crystal  space group  system  theory  remark  maximum local spin moment [Bohr magnetons]
anti-ReO3 Cu3N  -  Cr substitutional on Cu (Cr_Cu), Cr doping level: 8.33%  r2SCAN+SOC  doubtful: differences from other cells or methods may come from unequal k-meshes, smearings or other settings  3.949
Cs2MnF6  #164  ε_biax = +2% in the (0001) plane, all other strains zero  HSE06  -  2.890
eulytine (Bi4Si3O12)  -  W substitutional on Bi (W_Bi), 1 out of 8  r2SCAN+rVV10  doubtful: the result may have an error that comes from the set-up or the analysis  1.562
SrHOBr  #186  Cl substitutional on O (Cl_O), 1 out of 8  PBE0  doubtful: differences from other cells or methods may come from unequal k-meshes, smearings or other settings  0.681
C4H12Br4FeP  #216  -  LDA  -  3.622
Rb2NiBr5  I4mm  (100) surface, 7.4 Å film  r2SCAN+rVV10  -  0.902
BaIrSnO6  #149  -  r²SCAN  not the ground state  1.321